Simulation summary

- C$_{10}$H$_{18}$CaCl$_2$F$_2$N$_2$O$_4$ in P2$_1$: r²SCAN+rVV10 carbon 2p occupation number per atom 2.6, barycentre of the filled part of the C 2p band referenced to the valence band edge E$_v$ -4.68 eV, oxygen 2p occupation number per atom 4.9, barycentre of the filled part of the O 2p band referenced to the valence band edge E$_v$ -3.25 eV, nitrogen 2p occupation number per atom 3.7, barycentre of the filled part of the N 2p band referenced to the valence band edge E$_v$ -4.74 eV
- CuAg$_2$Au$_8$ in C2/m: r2SCAN copper 3d occupation number per atom 9.8, centre of gravity of the occupied Cu 3d states with respect to the Fermi energy -2.28 eV, silver 4d occupation number per atom 9.9, centre of gravity of the occupied Ag 4d states with respect to the Fermi energy -4.62 eV, gold 5d occupation number per atom 9.8, centre of gravity of the occupied Au 5d states with respect to the Fermi energy -4.37 eV
- TaPd$_4$Zn$_5$ in P4/mmm: r2SCAN tantalum 5d occupation number per atom 4.5, centre of gravity of the occupied Ta 5d states with respect to the Fermi energy -2.08 eV, palladium 4d occupation number per atom 9.6, centre of gravity of the occupied Pd 4d states with respect to the Fermi energy -3.33 eV, zinc 3d occupation number per atom 10, centre of gravity of the occupied Zn 3d states with respect to the Fermi energy -7.45 eV
- LiGe in I4$_1$/amd: r2SCAN germanium 4s occupation number per atom 1.5, centre of gravity of the occupied Ge 4s states with respect to the Fermi energy -8.32 eV, germanium 4p occupation number per atom 3.1, centre of gravity of the occupied Ge 4p states with respect to the Fermi energy -3.07 eV
- SrCoOSe in P6$_3$mc: r2SCAN cobalt 3d occupation number per atom 7.4, barycentre of the filled part of the Co 3d band referenced to the valence band edge E$_v$ -2.30 eV, oxygen 2p occupation number per atom 5.3, barycentre of the filled part of the O 2p band referenced to the valence band edge E$_v$ -2.95 eV, selenium 4p occupation number per atom 5.1, barycentre of the filled part of the Se 4p band referenced to the valence band edge E$_v$ -2.97 eV
- CsKCo$_2$Br$_6$ in C2/c: r²SCAN+U+rVV10 cesium 5p occupation number per atom 6.0, barycentre of the filled part of the Cs 5p band referenced to the valence band edge E$_v$ -6.64 eV, potassium 3p occupation number per atom 6.0, barycentre of the filled part of the K 3p band referenced to the valence band edge E$_v$ -11.68 eV, cobalt 3d occupation number per atom 7.3, barycentre of the filled part of the Co 3d band referenced to the valence band edge E$_v$ -3.16 eV
- C$_{13}$H$_3$BBr$_6$F$_2$N$_2$S in P$\bar{1}$: r²SCAN+rVV10 fluorine 2p occupation number per atom 5.5, barycentre of the filled part of the F 2p band referenced to the valence band edge E$_v$ -5.10 eV
- Li2PuO4 in Pnma: r²SCAN+U plutonium 6d occupation number per atom 1.6, barycentre of the filled part of the Pu 6d band referenced to the valence band edge E$_v$ -3.87 eV, plutonium 5f occupation number per atom 4.7, barycentre of the filled part of the Pu 5f band referenced to the valence band edge E$_v$ -2.07 eV, oxygen 2p occupation number per atom 4.6, barycentre of the filled part of the O 2p band referenced to the valence band edge E$_v$ -2.77 eV
- Pu$_2$O(AsO$_4$)$_2$ in C222$_1$: r²SCAN+U plutonium 6d occupation number per atom 1.3, barycentre of the filled part of the Pu 6d band referenced to the valence band edge E$_v$ -3.68 eV, plutonium 5f occupation number per atom 4.7, barycentre of the filled part of the Pu 5f band referenced to the valence band edge E$_v$ -1.50 eV, arsenic 4s occupation number per atom 0.5, barycentre of the filled part of the As 4s band referenced to the valence band edge E$_v$ -8.94 eV
- Ca2CuZn3Al4 in P-4m2: r2SCAN copper 3d occupation number per atom 9.7, centre of gravity of the occupied Cu 3d states with respect to the Fermi energy -3.29 eV, zinc 3d occupation number per atom 9.9, centre of gravity of the occupied Zn 3d states with respect to the Fermi energy -7.63 eV, aluminum 3p occupation number per atom 3.0, centre of gravity of the occupied Al 3p states with respect to the Fermi energy -2.64 eV
- Yb$_8$Tl$_3$ in P$\bar{1}$: r2SCAN thallium 6p occupation number per atom 2.4, centre of gravity of the occupied Tl 6p states with respect to the Fermi energy -1.71 eV
- potassium europium double molybdate in P$\bar{1}$: r2SCAN potassium 3p occupation number per atom 6.0, barycentre of the filled part of the K 3p band referenced to the valence band edge E$_v$ -10.39 eV, europium 5d occupation number per atom 1.1, barycentre of the filled part of the Eu 5d band referenced to the valence band edge E$_v$ -3.05 eV, europium 4f occupation number per atom 6.2, barycentre of the filled part of the Eu 4f band referenced to the valence band edge E$_v$ -1.01 eV
- chalcopyrite ZnSnN2 in I-42d: r2SCAN nitrogen 2p occupation number per atom 4.5, barycentre of the filled part of the N 2p band referenced to the valence band edge E$_v$ -2.93 eV
- C4H8N2OS in P21/c: r²SCAN+rVV10 nitrogen 2p occupation number per atom 3.8, barycentre of the filled part of the N 2p band referenced to the valence band edge E$_v$ -6.12 eV, sulfur 3p occupation number per atom 4.4, barycentre of the filled part of the S 3p band referenced to the valence band edge E$_v$ -1.06 eV
- Cs$_2$Sr$_2$BiP in P4mm: r²SCAN+rVV10 phosphorus 3p occupation number per atom 4.9, barycentre of the filled part of the P 3p band referenced to the valence band edge E$_v$ -0.65 eV
- Rb$_2$ZnGe$_2$O$_6$ in C222$_1$: r2SCAN rubidium 4p occupation number per atom 6.0, barycentre of the filled part of the Rb 4p band referenced to the valence band edge E$_v$ -8.87 eV, zinc 3d occupation number per atom 9.9, barycentre of the filled part of the Zn 3d band referenced to the valence band edge E$_v$ -3.72 eV, germanium 4s occupation number per atom 0.5, barycentre of the filled part of the Ge 4s band referenced to the valence band edge E$_v$ -6.97 eV
- Ba$_2$Mg$_4$AlGe$_3$ in P$\bar{4}$m2: r2SCAN barium 5p occupation number per atom 6.0, centre of gravity of the occupied Ba 5p states with respect to the Fermi energy -13.53 eV, aluminum 3p occupation number per atom 2.8, centre of gravity of the occupied Al 3p states with respect to the Fermi energy -1.77 eV, germanium 4s occupation number per atom 1.7, centre of gravity of the occupied Ge 4s states with respect to the Fermi energy -8.01 eV
- Ba2PtSi3 in Fmmm: r2SCAN barium 5p occupation number per atom 6.0, centre of gravity of the occupied Ba 5p states with respect to the Fermi energy -13.45 eV, platinum 5d occupation number per atom 9.2, centre of gravity of the occupied Pt 5d states with respect to the Fermi energy -3.29 eV, silicon 3p occupation number per atom 3.3, centre of gravity of the occupied Si 3p states with respect to the Fermi energy -2.75 eV
- nitrosyl fluoride in P2$_1$2$_1$2$_1$: r²SCAN+rVV10 nitrogen 2p occupation number per atom 2.5, barycentre of the filled part of the N 2p band referenced to the valence band edge E$_v$ -6.31 eV, oxygen 2p occupation number per atom 3.9, barycentre of the filled part of the O 2p band referenced to the valence band edge E$_v$ -6.29 eV, fluorine 2p occupation number per atom 5.5, barycentre of the filled part of the F 2p band referenced to the valence band edge E$_v$ -0.91 eV
- C$_{17}$H$_{11}$BrN$_2$ in P$\bar{1}$: r²SCAN+rVV10 carbon 2p occupation number per atom 2.7, barycentre of the filled part of the C 2p band referenced to the valence band edge E$_v$ -5.26 eV, hydrogen 1s occupation number per atom 0.7, barycentre of the filled part of the H 1s band referenced to the valence band edge E$_v$ -6.49 eV, nitrogen 2p occupation number per atom 3.4, barycentre of the filled part of the N 2p band referenced to the valence band edge E$_v$ -5.00 eV
- Ni$_5$Ga$_3$Si$_2$ in Cmcm: r2SCAN nickel 3d occupation number per atom 8.9, centre of gravity of the occupied Ni 3d states with respect to the Fermi energy -2.45 eV, gallium 4s occupation number per atom 1.1, centre of gravity of the occupied Ga 4s states with respect to the Fermi energy -7.41 eV, gallium 4p occupation number per atom 2.3, centre of gravity of the occupied Ga 4p states with respect to the Fermi energy -4.64 eV
- KCuCrSe2S in P21/m: r2SCAN selenium 4p occupation number per atom 4.8, centre of gravity of the occupied Se 4p states with respect to the Fermi energy -2.74 eV, sulfur 3p occupation number per atom 4.7, centre of gravity of the occupied S 3p states with respect to the Fermi energy -2.78 eV
- Y$_5$GaTe$_4$ in I4/m: r²SCAN+rVV10 tellurium 5s occupation number per atom 1.6, centre of gravity of the occupied Te 5s states with respect to the Fermi energy -12.71 eV, tellurium 5p occupation number per atom 4.5, centre of gravity of the occupied Te 5p states with respect to the Fermi energy -4.36 eV
- Y$_4$CoRh$_3$ in P4/mmm: r2SCAN yttrium 4d occupation number per atom 2.1, centre of gravity of the occupied Y 4d states with respect to the Fermi energy -2.29 eV, cobalt 3d occupation number per atom 7.8, centre of gravity of the occupied Co 3d states with respect to the Fermi energy -1.79 eV, rhodium 4d occupation number per atom 8.4, centre of gravity of the occupied Rh 4d states with respect to the Fermi energy -2.41 eV